Calculated properties

[r2SCAN+rVV10 with HSE06 band edges] β′-NbRu(101)/half-Heusler YNiSb(110) interface, fit 2 (remark: this method failed a lab check: a barrier's change between two metals on one substrate): φ_Bn = 0.0791 eV, φ_Bp = 0.322 eV
[r2SCAN+rVV10 with HSE06 band edges] cubic ZrIr3(110)/perovskite GdScO3(100) interface (remark: this method failed a lab check: a barrier's change between two metals on one substrate; 4f levels left out): φ_Bn = 2.72 eV, φ_Bp = 3.56 eV
[r2SCAN+rVV10 with HSE06 band edges] Ru(0001) coating on scheelite-type HfGeO4(001): φ_Bn = 2.07 eV
[r2SCAN+rVV10 with HSE06 band edges] trigonal HfTe2(0001)/rhombohedral Ag3AsSe3(11-20) interface (remark: this method failed a lab check: a barrier's change between two metals on one substrate): φ_Bn = 1.32 eV, φ_Bp = 0.0273 eV